Crystal	Symmetry	Functional	Unit cell volume (hexagonal axes) [Å³]	Number of atoms in the cell	Volume per atom [Å³]
BaBi2ZrO6	R-3, #148	optB88-vdW	524.3	30	17.48